r²SCAN+rVV10 run on triclinic C11H4F3NS [P-1] finished: ΔE_hull = 290 meV atom⁻¹, cohesive energy Ec = 5.50 eV atom⁻¹, density = 1.79 g/cm³